Calculated properties

Crystal  Space group  System  Theory  Result
Heusler ZrPd₂Al  -  +3% biaxial strain in the (001) plane  DFT (r2SCAN)  DOS within ~0.2 eV of EF 0.653 states/eV per atom; average Fermi velocity 3.919 10⁵ m/s; energy relative to the unstrained structure 10.70 meV/atom; mean biaxial stress (tension positive) 3.639 GPa
CoRuAl  I4mm  -  LDA (VWN)  DOS within ~0.2 eV of EF 1.034 states/eV per atom; average Fermi velocity 2.379 10⁵ m/s; spin polarisation in the vicinity of the Fermi level -9.28 %; maximum local spin moment 1.287 μ_B
RuPt₃  Pmmm  -  hybrid DFT (HSE06)  DOS within ~0.2 eV of EF 0.883 states/eV per atom; average Fermi velocity 4.431 10⁵ m/s
YSc₂Ga₂N₅  I4/mmm  on the lattice of YSc2In2N5  DFT (r2SCAN)  DOS within ~0.2 eV of EF 0.028 states/eV per atom